Computed values

r2SCAN meta-GGA gives Ti2PtAs2 in P63/mmc a states at the Fermi level of 0.34 per eV per atom. r2SCAN meta-GGA predicts that Sr3AuAl3Si2 in P-62m has a states at the Fermi level of 0.15 per eV per atom.